Computed values

bismuth zinc oxyborate in Pba2 | revTPSS | conventional cell volume: 586.6 Å³ | number of atoms in the cell: 48 | volume per atom: 12.22 Å³
SrGaAl2As in P3m1 | DFT-r2SCAN | conventional cell volume (5 atoms): 116.9 Å³
MoPo₂O₇ in Pmn2₁ | r2SCAN+rVV10 | conventional cell volume (Z = 2): 311.4 Å³
PbCdSe2 in R-3m | DFT (LDA) | conventional cell volume (hexagonal axes): 293.3 Å³ | number of atoms in the cell: 12 | volume per atom: 24.44 Å³
ordered K₀.₅Na₂.₅Bi in P3m1 | r2SCAN+rVV10 | conventional cell volume (8 atoms): 260.1 Å³
Y5ScZn6 in Immm | DFT-r2SCAN | conventional cell volume (Z = 2): 526.2 Å³
intermetallic Hf₃RhCu₂ in P4/mmm | PET-OMAD-S (machine-learned potential) | conventional cell volume: 99.24 Å³ | number of formula units Z: 1
WRu3CoSi5 in P4mm | DFT-HSE06 | conventional cell volume: 121.7 Å³ | number of atoms in the cell: 10
intermetallic TbPd₅Ga₂ in I4/mmm | DFT-r2SCAN | conventional cell volume (16 atoms): 253.3 Å³ | volume per atom: 15.83 Å³
Ag₄ScGaB₂S₈ in C2 | DFT-PBEsol | conventional cell volume: 600.2 Å³ | number of atoms in the cell: 32
intermetallic FeIr₅ in Cmmm | DFT-HSE06 | conventional cell volume (Z = 2): 166.8 Å³ | volume per atom: 13.90 Å³
Li₂MnOS in Imma | DFT-r2SCAN | conventional cell volume: 245.6 Å³ | number of atoms in the cell: 20
arsenic trisulfide in P-1 | PET-MAD-S 1.6+D3(BJ) (machine-learned potential) | conventional cell volume: 493.4 Å³ | number of atoms in the cell: 20 | volume per atom: 24.67 Å³
platinum in I4/mmm | DFT-r2SCAN | conventional cell volume (2 atoms): 30.94 Å³ | volume per atom: 15.47 Å³
BaLa2Ag3 in P4/mmm | mBEEF | conventional cell volume (6 atoms): 178.8 Å³ | volume per atom: 29.80 Å³
magnesium cadmium zinc telluride (MgCdZn₂Te₄) in I-4 | DFT-r2SCAN | conventional cell volume: 502.7 Å³ | number of formula units Z: 2 | volume per atom: 31.42 Å³
Pb₄GeTe₅ in I4 | DFT-PBEsol | conventional cell volume: 642.1 Å³ | number of formula units Z: 2
Cs3MgH5 in P4/mmm | DFT-r2SCAN | conventional cell volume (18 atoms): 401.8 Å³
Mg2Si in Fm-3m | r2SCAN0 | conventional cell volume: 252.8 Å³ | number of formula units Z: 4
L12 TiRh₃ | optB88-vdW | conventional cell volume: 56.88 Å³ | number of atoms in the cell: 4
intermetallic Ca₈MgRh₂ in C2/m | DFT-r2SCAN | conventional cell volume (Z = 2): 695.4 Å³ | volume per atom: 31.61 Å³
Na3CrI6 in P-31c | PET-OMat-S (machine-learned potential) | conventional cell volume (20 atoms): 757.7 Å³ | volume per atom: 37.89 Å³
scandium indium tin carbide (Sc₄InSnC₂) in P-6m2 | DFT-r2SCAN | conventional cell volume: 147.1 Å³ | number of formula units Z: 1
Pd2GaAl in P21 | DFT-r2SCAN | conventional cell volume: 232.8 Å³ | number of formula units Z: 4 | volume per atom: 14.55 Å³